{"compound": "Cu2SF", "space_group": "Imma", "method": "r²SCAN", "energy above the convex hull [meV atom⁻¹]": 81, "cohesive energy [eV atom⁻¹]": 3.68, "total density of states (TDOS) at E_F [per eV per atom]": 0.45, "Sommerfeld constant without mass enhancement [mJ/(mol K²)]": 4.24, "density ρ [g/cc]": 5.33}
{"compound": "Sc3CBi", "space_group": "Pm-3m", "method": "r²SCAN", "energy above the convex hull [meV atom⁻¹]": 0.0, "cohesive energy [eV atom⁻¹]": 5.16, "total density of states (TDOS) at E_F [per eV per atom]": 0.63, "Sommerfeld constant without mass enhancement [mJ/(mol K²)]": 7.45, "density ρ [g/cc]": 6.23, "energy of formation including the spin-orbit interaction [eV atom⁻¹]": -0.743}
{"compound": "ZrV2B4", "space_group": "Immm", "method": "r²SCAN", "energy above the convex hull [meV atom⁻¹]": 124, "cohesive energy [eV atom⁻¹]": 6.54, "total density of states (TDOS) at E_F [per eV per atom]": 0.19, "Sommerfeld constant without mass enhancement [mJ/(mol K²)]": 3.22, "density ρ [g/cc]": 5.83}
{"compound": "Sc2Ta4Al3C3", "space_group": "C2/c", "method": "r²SCAN", "energy above the convex hull [meV atom⁻¹]": 0.0, "cohesive energy [eV atom⁻¹]": 6.79, "total density of states (TDOS) at E_F [per eV per atom]": 0.56, "Sommerfeld constant without mass enhancement [mJ/(mol K²)]": 15.7, "density ρ [g/cc]": 8.49, "energy of formation including the spin-orbit interaction [eV atom⁻¹]": -0.670}